Computed values

compound  symmetry  system  method  remark  result
ordered In1.5Ga0.5O3  R-3, #148  chlorine dopant on an oxygen site (Cl_O), Wyckoff position 18f (0.02, 0.2, 0.4), at the chemical potential limit most favorable to the defect  r2SCAN with HSE06 band edges  further charges may be stable  E_form at the VBM (q = +1) -1.29 eV; E_form at the VBM (q = 0) 1.68 eV
gudmundite (FeSbS)  -  phosphorus dopant on a sulfur site (P_S), growth conditions most conducive to defect formation  r2SCAN with HSE06 band edges  -  E_form at the VBM (q = 0) 0.27 eV; E_form at the VBM (q = -1) 0.85 eV
CuAu4Zn2Al  R-3m, #166  -  DFT (r2SCAN)  -  maximum ρλ over the transport axes 11.0 ×10⁻¹⁶ Ω m²
BaAg9In4  I4/mcm, #140  -  DFT (r2SCAN)  -  average atomic basin volume of barium from Bader analysis 29.2 Å^3; average atomic basin volume of silver from Bader analysis 20.5 Å^3; average atomic basin volume of indium from Bader analysis 21.6 Å^3
wurtzite boron phosphide  -  -  r2SCAN + spin-orbit coupling  -  undoped conductivity σ along lattice vector a divided by scattering time τ at 600 K 4.8e-05 ×10¹⁸ per Ω m s; undoped conductivity σ along lattice vector a divided by scattering time τ at 900 K 0.0051 ×10¹⁸ per Ω m s; σc/τ (undoped, 600 K) 5.3e-05 ×10¹⁸ per Ω m s; σc/τ (undoped, 900 K) 0.0047 ×10¹⁸ per Ω m s
BeHgZnTe3  Imm2  -  DFT (r2SCAN)  -  mean atomic volume 28.6 A^3/atom
zinc-blende gallium arsenide  -  tantalum dopant on a gallium site (Ta_Ga)  r2SCAN with HSE06 band edges  -  zero-phonon line for electron capture in charge state +1 0.82 eV; Franck–Condon shift for electron capture at charge +1 0.11 eV; average vibrational quantum for electron capture by a centre of charge +1 26 meV; S (Huang–Rhys, lower bound) for e⁻ capture at q = +1 4.5; classical electron capture barrier for charge state +1 1.10 eV; emission maximum assuming radiative electron capture by a center of charge +1 0.71 eV
TaSn2  Fddd, #70  -  DFT (PBEsol)  -  magnetization M 0.00 Bohr magnetons per atom
C12H12AgCuN3O7  P-1, #2  -  r2SCAN+rVV10  -  calculated lowest direct bandgap 1.62 eV
RbGdZnSe3  Cmcm, #63  -  r2SCAN+rVV10  -  4p orbital population per Rb atom (occupied states) 6.0; occupied Rb 4p band center relative to the valence band maximum -10.36 eV; 5d orbital population per Gd atom (occupied states) 1.9; 4f orbital population per Gd atom (occupied states) 7.1; occupied Gd 4f band center relative to the valence band maximum -4.34 eV; 3d orbital population per Zn atom (occupied states) 10
NiZnP  F-43m  -  DFT (r2SCAN)  -  unscreened intraband plasma energy 6.48 eV; ħω of the lowest plasmon 1.74 eV; width of the transparency window above the plasmon 0.00 eV; solar absorptance αs (opaque) 41 %; luminous transmittance of a 10 nm thick film 43 %; avg. Im ε_inter for λ from 800 to 2500 nm 4.8
GeVF5  C2/c, #15  -  r2SCAN+U and HSE06  -  frequency ω of the strongest infrared-active mode 490 1/cm; integrated intensity of the strongest infrared absorption band 733 km/mol; total intensity of the IR-active modes 3309 km/mol; highest polar LO phonon frequency 669 1/cm
MgFeInO4  Imma  -  r2SCAN+U  -  F_vib including zero-point energy at 50 K 67 meV atom⁻¹; F_vib including zero-point energy at 100 K 66 meV atom⁻¹; F_vib including zero-point energy at 200 K 58 meV atom⁻¹; F_vib including zero-point energy at 298 K 44 meV atom⁻¹; F_vib including zero-point energy at 600 K -37 meV atom⁻¹; F_vib including zero-point energy at 1000 K -199 meV atom⁻¹
NaTl2Ni2F7  I4/mmm, #139  -  r2SCAN+U  -  mh (∥ ab) 1.4 mₑ
Mo2Al3  I4/mmm, #139  +1.2% equibiaxial strain in (001)  OFR2  -  mean atomic volume 15.3 A^3/atom
BaPd2Si2  C2/c  -  DFT (r2SCAN)  -  5p orbital population per Ba atom (occupied states) 6.0; centre of gravity of the occupied Ba 5p states with respect to the Fermi energy -13.66 eV; 4d orbital population per Pd atom (occupied states) 9.3; centre of gravity of the occupied Pd 4d states with respect to the Fermi energy -3.96 eV; 3p orbital population per Si atom (occupied states) 3.1; centre of gravity of the occupied Si 3p states with respect to the Fermi energy -3.21 eV
monoclinic AlNbO4(20-1)/tetragonal SnO2(101) stack  -  -  r2SCAN+rVV10  -  W_sep 1.18 J/m2; shortest interfacial contact distance 2.06 Å; interface dipole potential step ΔV -0.839 eV
CuH4P2O6  P2_1/c, #14  -  DFT (r2SCAN)  -  elastic constant C44 18.2 GPa; elastic constant C55 11.9 GPa; elastic constant C66 30.2 GPa; elastic constant C15 -9.7 GPa; elastic constant C25 -10.7 GPa; elastic constant C35 -0.2 GPa
ZnAlAsSe  R3m, #160  n-type conduction  HSE06 + spin-orbit coupling  -  maximum power factor divided by relaxation time at 300 K with a Seebeck coefficient magnitude of at least 100 μV/K 1.5 ×10¹⁰ W/(m K² s); maximum power factor divided by relaxation time at 600 K with a Seebeck coefficient magnitude of at least 100 μV/K 19 ×10¹⁰ W/(m K² s)
Sr2Al2TiGeO6(BO3)2  P-3, #147  -  hybrid DFT (HSE06)  -  calculated lowest direct bandgap 4.44 eV
Ba2ZrPtO6  Fm-3m  -  DFT (PBEsol)  -  ν (Hill average) 0.275; longitudinal wave speed cL in a polycrystal 6.127 km s⁻¹; transverse acoustic velocity vT in polycrystalline form 3.413 km s⁻¹; θD from elastic constants 474.1 K
(001)-oriented cesium tetrathiomolybdate surface  Pnma, #62  -  r2SCAN+rVV10  -  surface ionization potential 5.16 eV
Sr2TaZrO6  R-3, #148  -  DFT (r2SCAN)  -  mean atomic volume 13.5 A^3/atom
Pt2AuZn7  P3m1  -  DFT (r2SCAN)  -  mean atomic volume 16.3 A^3/atom